First-principles data

Q: What does HSE06 give for monoclinic Y₄SSe₅ (C2/m) (in the Sc₄SSe₅ lattice) (remark: doubtful)?
A: The computed electronic band gap is 0.3 eV.

Q: What does N12-SX give for cubic Au₃Sn (Fm3̄m)?
A: The computed electronic band gap is 0.0 eV.